DFT results

Q: What does r2SCAN+rVV10 give for rhombohedral TaAg3Se3S (space group R3m)?
A: The elastic tensor component C11 is 35.7 GPa, the elastic tensor component C12 is 15.2 GPa, the elastic tensor component C13 is 20.7 GPa, the elastic tensor component C33 is 35.1 GPa, the elastic tensor component C44 is 15.4 GPa and the elastic tensor component C14 is 6.6 GPa.

Task: estimate the r2SCAN+rVV10 result for a film of Ni3Se2(10-11) on MoN(10-10).
Answer: separation work 1.81 J m-2 and shortest nearest-neighbor distance across the interface 1.89 Å

Task: estimate the r2SCAN+U result for monoclinic CaCo3P4O14 (space group P2_1/c).
Answer: elastic tensor component C44 58.4 GPa, elastic tensor component C55 51.8 GPa, elastic tensor component C66 55.3 GPa, elastic tensor component C15 -6.4 GPa, elastic tensor component C25 1.1 GPa and elastic tensor component C35 11.3 GPa

Q: What does DFT (r2SCAN) give for tetragonal Ru3FeSc4 (space group I4/mmm)?
A: The ωp is 4.27 eV, the rms band velocity at the Fermi level is 4.85 ×10⁵ m/s, the resistivity–mean free path product (ρλ) is 14.1 ×10⁻¹⁶ Ω m², the smallest intraband plasma frequency is 3.07 eV, the largest principal plasma frequency is 4.76 eV and the figure of merit ρλ along the optimal transport axis is 11.5 ×10⁻¹⁶ Ω m².

Task: estimate the r2SCAN+U result for trigonal PuKRbF6 (space group P-31c).
Answer: modulus of the potassium nuclear quadrupole coupling e²Qq/h 2.56 MHz, K NQR frequency ν_NQR (highest line) 1.30 MHz, electric field gradient (EFG) Vzz at fluorine nuclei 3.66 ×10²¹ V/m² and (Vxx − Vyy)/Vzz at the F site 0.12

Task: estimate the r2SCAN+rVV10 with HSE06 band edges result for the MgSc2S4(100)/SiO2(001) [P4_12_12] heterointerface.
Answer: valence band offset (MgSc2S4 relative to SiO2) 2.70 eV and conduction band offset (MgSc2S4 relative to SiO2) -2.25 eV

Q: What does DFT (PBEsol) give for monoclinic GaCdCuTe3 (space group Cm) (remark: without LO-TO splitting)?
A: The top zone-centre optical mode is 212 cm-1.

Task: estimate the PET-OMat-S (machine-learned potential) result for Sn2Ge6SeS3Te4 (space group Pm).
Answer: speed of sound (shear waves, polycrystal) 1.766 km/s and ΘD (elastic) 196.9 K